At the DFT-r2SCAN level, La₅Ta₂O₁₂ [C2/m] shows a cohesive energy including spin-orbit coupling of 7.16 eV per atom. According to DFT-r2SCAN, ordered CuGa₀.₅Al₀.₅S₂ [I4̄] has a per cent change in a-axis length for a unit-cell volume change of 1 per cent of 0.35 and a percent change in lattice parameter c per 1% change in volume of 0.30. At the PET-OMat-S (machine-learned potential) level, Ni₅Au [P4/mmm] shows a second-order elastic constant C44 of 97.30 GPa, a Poisson's ratio (Hill) of 0.348, a polycrystalline longitudinal sound velocity of 4.898 km/s, a transverse acoustic velocity vT in polycrystalline form of 2.364 km/s and a Debye temperature from elastic constants of 345.3 K. According to r2SCAN+rVV10, Pt2CrSe6 [C2/m] has a density of states at the Fermi level with spin-orbit coupling of 0.36 per eV per atom.